Computed values

MACE-MPA-0 (machine-learned potential) gives Li4Sr3SnPbN6 (space group Cm) a lowest optical phonon at the zone centre (negative if imaginary) of 28.61 cm⁻¹.